Simulation summary

TiMg3SrN4 (I41/a), magnesium vacancy (V_Mg), site 16f at 0.02 0.41 0.56, in the growth that favours it most / r²SCAN with HSE06 band edges / formation energy with Fermi level at valence band top (charge +3): 2.16 eV / formation energy with Fermi level at valence band top (charge -1): 5.75 eV / formation energy with Fermi level at valence band top (charge -2): 6.84 eV
BaLiAs (P-6m2), hydrogen in an interstitial position (H_i), in the growth that favours it most / r²SCAN+rVV10 with HSE06 band edges / formation energy with Fermi level at valence band top (charge +1): 0.45 eV / formation energy with Fermi level at valence band top (charge -1): 0.88 eV